Computed values

orthorhombic Cd₂ZnTe₃ (Imm2, orthorhombic) by r²SCAN+rVV10 -> net magnetic moment 0.00 μB per atom
monoclinic Fe(OH)₂F (C2, monoclinic) by BEEF-vdW -> net magnetic moment 0.00 μB per atom
trigonal Li₂MgS₂ (P3̄m1, trigonal) by HSE06 -> net magnetic moment 0.00 μB per atom
CsCl-type TlI (Pm-3m) by r²SCAN+rVV10 -> net magnetic moment 0.00 μB per atom
Sr3Ca3(BO3)4 (R32) by r2SCAN -> net magnetic moment 0.00 μB per atom
monoclinic SrAlBO₄ (Cc, monoclinic) by HSE06 -> net magnetic moment 0.00 μB per atom
monoclinic CsFeTe₂ (C2/m, monoclinic) by r²SCAN+rVV10 -> net magnetic moment 0.00 μB per atom
ilmenite-type ZnSnO3 (R-3) by r2SCAN -> net magnetic moment 0.00 μB per atom
trigonal NiAs₂O₆ (P3̄1m, trigonal) by r²SCAN+U -> net magnetic moment 0.00 μB per atom
cubic Ba₃SiO (Pm3̄m, cubic) by r2SCAN -> net magnetic moment 0.00 μB per atom
trigonal NaSrBiO₃ (P3₁, trigonal) by r²SCAN+rVV10 -> net magnetic moment 0.00 μB per atom
monoclinic Zn₂BPS₆ (C2, monoclinic) by HSEsol -> net magnetic moment 0.00 μB per atom
hexagonal Rb(ClO₄)Ne (P6₃mc, hexagonal) by r2SCAN -> net magnetic moment 0.00 μB per atom
rhombohedral Lu₂CI₂ (R3̄m, rhombohedral) by r²SCAN+rVV10 -> net magnetic moment 0.00 μB per atom
Cs2Zn3N2S (Cm) by r2SCAN -> net magnetic moment 0.00 μB per atom
LuB2C2 (P4/mbm) by r2SCAN -> net magnetic moment 0.00 μB per atom